formula; theory; Vzz(Al) [10²¹ V/m²]; Al quadrupolar asymmetry parameter ηQ; max. ν_NQR(²⁷Al) [MHz]
alpha-Al11La3; r2SCAN+rVV10; -1.87; 0.86; 1.79